Simulation summary

Cd₄Te₃Se (No. 25) by derived from AMSET without the carriers' screening of phonons (r²SCAN's bands fitted to HSE06's, with spin-orbit coupling), and from the phonons' Boltzmann equation (r²SCAN+rVV10) → maximum p-type thermoelectric figure of merit at 600 K (κL scaled from 300 K) 0.27
zirconium nitride Zr₃N₄ (No. 62) by derived from AMSET without the carriers' screening of phonons (r²SCAN's bands fitted to HSE06's, with spin-orbit coupling), and from the phonons' Boltzmann equation (r²SCAN) → maximum p-type thermoelectric figure of merit at 600 K (κL scaled from 300 K) 0.073
Tl2MgSnTe4 (I-42m) by derived from AMSET without the carriers' screening of phonons (r²SCAN's bands fitted to HSE06's, with spin-orbit coupling), and from the phonons' Boltzmann equation (r²SCAN+rVV10) → maximum p-type thermoelectric figure of merit at 600 K (κL scaled from 300 K) 0.721